Computed values

Calculations on YMgPd6 (space group P4/mmm) with PET-MAD-S 1.6 (machine-learned potential) yield a unit cell volume of 129.8 Å³ and a number of formula units Z of 1.